Simulation summary

With r2SCAN with HSE06 band edges, we obtain for Al on the Ge site in tetragonal CaGeLi2O4 in #121 an acceptor ionization energy (-/0) of 1.81 eV and a (-/0) CTL below the CBM of 4.36 eV.
Calculations on Al on the Si site in monoclinic AsP3Si2Zn2 in #5 with r2SCAN with HSE06 band edges yield an acceptor ionization energy (-/0) of 0.04 eV and a (-/0) CTL below the CBM of 1.86 eV.
With r2SCAN with HSE06 band edges, we obtain for F on the O site in NASICON-type O12P3RbZr2 (36f (0.05, 0.21, 0.2)) a (-/+) CTL above the VBM of 4.27 eV and a (-/+) CTL below the CBM of 2.06 eV.
Calculations on Al on the Si site in monoclinic NaSi in #15 (8f (0.1, 0.46, 0.86)) with DD-RSH-CAM (remark: further charges may be stable) yield a (0/+) CTL above the VBM of 0.34 eV, a donor ionization energy (0/+) of 1.50 eV, an acceptor ionization energy (-/0) of 0.74 eV and a (-/0) CTL below the CBM of 1.10 eV.
Calculations on Ga on the Ge site in hexagonal Ca3Ge4 in #176 (site multiplicity 6, Wyckoff letter h, frac. coords 0.37 0.06 0.25) with DD-RSH-CAM yield an acceptor ionization energy (-/0) of 0.30 eV and a (-/0) CTL below the CBM of 0.29 eV.
With HSE06, we obtain for interstitial Na in beta-GaNaO2 a (0/+) CTL above the VBM of 4.53 eV and a donor ionization energy (0/+) of 0.13 eV.
With r2SCAN with HSE06 band edges, we obtain for Mo on V's site in SrV2O6 in C2/m (remark: The perfect crystal gains by a distortion that a defect or a carrier set off in another calculation, so it is probably unstable at 0 K, and these numbers are for the undistorted form) a (0/+) CTL above the VBM of 3.15 eV.
Calculations on a H interstitial defect in w-BN in #186 with HSE06 (remark: further charges may be stable) yield a (-/+) CTL above the VBM of 3.63 eV and a (-/+) CTL below the CBM of 2.90 eV.
Calculations on Al on the Mg site in tetragonal HgMgS4Zn2 in #121 with r2SCAN with HSE06 band edges yield a (0/+) CTL above the VBM of 2.65 eV and a donor ionization energy (0/+) of 0.03 eV.
Calculations on a Ba-site vacancy in hexagonal AgBaSb in #194 with r2SCAN+rVV10 with HSE06 band edges yield an acceptor ionization energy (-/0) of 0.01 eV, a (-/0) CTL below the CBM of 0.50 eV, a (2-/-) CTL above the VBM of 0.02 eV and a (2-/-) CTL below the CBM of 0.48 eV.
Calculations on Ce on the Na site in cubic Na3O3Sb in #217 with r2SCAN with HSE06 band edges yield an acceptor ionization energy (-/0) of 3.03 eV, a (-/0) CTL below the CBM of 1.06 eV and a (2-/-) CTL above the VBM of 3.90 eV.
Calculations on interstitial H in Zn4O(AsO4)2 in P21/c with HSE06 yield a (0/+) CTL above the VBM of 3.77 eV and a donor ionization energy (0/+) of 0.04 eV.
With r2SCAN with HSE06 band edges, we obtain for interstitial H in Sr2V2O7 in C2/m a (0/+) CTL above the VBM of 3.42 eV, a donor ionization energy (0/+) of 1.48 eV, an acceptor ionization energy (-/0) of 4.69 eV and a (-/0) CTL below the CBM of 0.20 eV.
Calculations on N on the O site complexed with a F interstitial defect in baddeleyite-type HfO2 with PBE0 (remark: N_O–F_i(+4) can rearrange into a lower defect; the host may rearrange around N_O–F_i(+4); N_O–F_i(+3) can rearrange into a lower defect; the host may rearrange around N_O–F_i(+3); N_O–F_i can rearrange into a lower defect) yield a (3+/4+) CTL above the VBM of 1.38 eV.
With HSE06, we obtain for F on the Se site in monoclinic S5SeSr6 in #12 a (0/+) CTL above the VBM of 3.30 eV and a donor ionization energy (0/+) of 0.05 eV.
With r2SCAN with HSE06 band edges, we obtain for Zr on Y's site in YScO3 in Ibca (site 8e at 0 0.25 0.04) a (2-/-) CTL above the VBM of 5.35 eV, a (2-/-) CTL below the CBM of 0.26 eV, a (3-/2-) CTL above the VBM of 5.46 eV and a (3-/2-) CTL below the CBM of 0.15 eV.
Calculations on Ge on the Al site complexed with Sc on the Al site in wurtzite AlN in #186 with r2SCAN yield a (-/+) CTL above the VBM of 4.00 eV.
Calculations on a S-site vacancy in monoclinic AuInS in #14 with HSE06 (remark: further charges may be stable) yield a (0/2+) CTL above the VBM of 0.73 eV and a (0/2+) CTL below the CBM of 0.66 eV.
With HSE06, we obtain for Mg on the In site in cubic Al3InP4 in #215 an acceptor ionization energy (-/0) of 0.14 eV and a (-/0) CTL below the CBM of 2.27 eV.
With r2SCAN+rVV10 with HSE06 band edges, we obtain for As on the S site in monoclinic P2PtS6 in #5 (direct coordinates 0.24 0.16 0.24, Wyckoff symbol 4c) a (0/+) CTL above the VBM of 0.51 eV and a donor ionization energy (0/+) of 1.41 eV.
With HSE06, we obtain for interstitial Cu in Cs4Mg3H10 in Cmce (remark: further charges may be stable) an acceptor ionization energy (-/0) of 3.54 eV and a (-/0) CTL below the CBM of 0.72 eV.
With r2SCAN+rVV10 with HSE06 band edges, we obtain for Ga on Sr's site in Sr2GaSiP in P21/m (site 2e at 0.18 0.25 0.4) a (0/+) CTL above the VBM of 0.43 eV and a donor ionization energy (0/+) of 0.01 eV.
Calculations on a S-on-Cd antisite in monoclinic Cd3O2S in #9 (4a position with (x, y, z) = (0, 0.08, 0)) with HSE06 yield a (3+/4+) CTL above the VBM of 0.93 eV, a (3+/4+) CTL below the CBM of 0.21 eV, a (2+/3+) CTL above the VBM of 1.02 eV and a (2+/3+) CTL below the CBM of 0.12 eV.
With r2SCAN with HSE06 band edges, we obtain for Al on Ti's site in Ca4TiN4 in P-1 an acceptor ionization energy (-/0) of 0.68 eV and a (-/0) CTL below the CBM of 1.80 eV.
Calculations on Cl on the O site in monoclinic O4Y2Zn in #12 (Wyckoff position 4i (0.3, 0, 0.93)) with HSE06 yield a (-/+) CTL above the VBM of 2.95 eV and a (-/+) CTL below the CBM of 1.68 eV.
Calculations on Cl on the O site in triclinic Bi4O11V2 in #2 (Wyckoff position 2i (0.02, 0.76, 0.49)) with r2SCAN with HSE06 band edges (remark: further charges may be stable) yield a (0/+) CTL above the VBM of 2.76 eV.
With PBE0, we obtain for Zr on Si's site next to interstitial K in alpha-quartz SiO2 in P3221 (remark: the host may rearrange around Zr_Si–K_i(-1); Zr_Si–K_i(-1) may not be converged) a (-/+) CTL above the VBM of 6.88 eV.
With DD-RSH-CAM, we obtain for Li on Mg's site in MgGeSb2 in I-42d an acceptor ionization energy (-/0) of 0.02 eV and a (-/0) CTL below the CBM of 1.05 eV.
Calculations on a N-on-Ga antisite in monoclinic Al2GaN3 in #9 with DD-RSH-CAM yield a (2-/-) CTL above the VBM of 4.63 eV and a (2-/-) CTL below the CBM of 0.72 eV.
With DD-RSH-CAM, we obtain for an Ag-site vacancy in monoclinic AcAgCaTe3 in #11 (remark: further charges may be stable) an acceptor ionization energy (-/0) of 0.06 eV and a (-/0) CTL below the CBM of 1.63 eV.
Calculations on Al on the Si site complexed with Al on the Si site in zircon-type O4SiZr with PBE0 yield a (2-/0) CTL above the VBM of 1.54 eV.
With r2SCAN with HSE06 band edges, we obtain for N on O's site in Sr6SnO8 in Fm-3m (site 24e at 0.21 0 0) (remark: further charges may be stable) a (+/3+) CTL above the VBM of 1.20 eV, a (+/3+) CTL below the CBM of 2.77 eV, a (0/+) CTL above the VBM of 1.38 eV, a donor ionization energy (0/+) of 2.59 eV, an acceptor ionization energy (-/0) of 2.63 eV and a (-/0) CTL below the CBM of 1.34 eV.